Simulation summary

[r²SCAN+rVV10] CuNb2Br2F12 (P-1), (010) surface: E_surf = 0.20 J/m²
[DFT-r2SCAN] titanium manganese arsenide (TiMnAs) (Pnma, No. 62): bulk modulus B = 114 GPa